formula; space group; system; theory; harmonic heat capacity C_V at 298 K (r2SCAN) [J/(mol K)]; measured
Ga3 Ge2 O14 Sr3 Ta1; No. 150; -; r2SCAN, harmonic, at constant volume; 435; -
Ruddlesden-Popper SrLa2Al2O7; -; -; r2SCAN, harmonic, at constant volume; 233; -
scheelite-type CaMoO4; I41/a; -; r2SCAN, harmonic, at constant volume; 112.2; heat capacity 115 J/(mol K) (tetragonal)
K2Y4Cu4Se9; C2/m; -; r2SCAN, harmonic, at constant volume; 456; -
Mg2 S1 Se1; No. 115; -; r2SCAN, harmonic, at constant volume; 89.6; -
erbium hafnate pyrochlore (Er2Hf2O7); -; element: Er, at: L; r2SCAN, harmonic, at constant volume; 218; -
Cd4 Ge2 O10; No. 44; -; r2SCAN, harmonic, at constant volume; 307; -
stannous sulfide (SnS); No. 62; -; r2SCAN+rVV10, harmonic, at constant volume; 47.2; heat capacity 49.25 J/(mol K) (298 K)
In2 Se4 Te1; No. 87; -; r2SCAN, harmonic, at constant volume; 168.0; -
trimagnesium dinitride (Mg3N2); No. 206; -; r2SCAN, harmonic, at constant volume; 92.0; heat capacity 25 cal/(mol K) (298.15 K)
K2 Na2 P2 Zn1; No. 166; -; r2SCAN, harmonic, at constant volume; 165.2; -
Cu3 Ga1 S4; No. 121; -; r2SCAN, harmonic, at constant volume; 180.0; -
La5Al12; I-4m2; -; r2SCAN, harmonic, at constant volume; 389; -
Ir1 Pt1 Te3; No. 166; -; r2SCAN+rVV10, harmonic, at constant volume; 120.5; -
O8 Sn3 Zr1; No. 47; -; r2SCAN, harmonic, at constant volume; 224; -
Bi1 In1 Te1; No. 62; -; r2SCAN+rVV10, harmonic, at constant volume; 73.2; -
Au1 La1 O3; No. 57; element: Au; r2SCAN, harmonic, at constant volume; 100.5; -
Hg17 Mg18 S36 Sn1; No. 5; -; r2SCAN, harmonic, at constant volume; 1634; -
Hf2 K1 N3; No. 139; -; r2SCAN, harmonic, at constant volume; 118.2; -
La2Rh6P; Fm-3m; -; r2SCAN, harmonic, at constant volume; 212.4; -
Co1 Cr2 Ga1; No. 71; -; r2SCAN, harmonic, at constant volume; 91.2; -
Cu1 O6 Pd1 V1; No. 113; -; r2SCAN, harmonic, at constant volume; 166.5; -
Ca2 In1 N1; No. 63; element: In; r2SCAN, harmonic, at constant volume; 89.6; -
In1 Ni3 Sn2; No. 191; -; r2SCAN, harmonic, at constant volume; 142.2; -
V3Te; Pm-3n; -; r2SCAN+rVV10, harmonic, at constant volume; 90.0; -
B3 Fe1 Nb1; No. 63; -; r2SCAN, harmonic, at constant volume; 83.5; -
B16 O3 Ti1 Y10; No. 164; -; r2SCAN, harmonic, at constant volume; 552; -
Cu2Al2TeSe3; C2; -; r2SCAN, harmonic, at constant volume; 184.8; -
geikielite (magnesium titanium trioxide) (MgTiO3); No. 148; -; r2SCAN, harmonic, at constant volume; 90.5; heat capacity 91.88 J/(mol K) (298 K)
In1 N2 Sc3; No. 194; element: In, at: M; r2SCAN, harmonic, at constant volume; 123.0; -
Nb2 P1 Se2; No. 194; -; r2SCAN+rVV10, harmonic, at constant volume; 113.5; -
AgBi3O6; P21/c; -; r2SCAN, harmonic, at constant volume; 214; -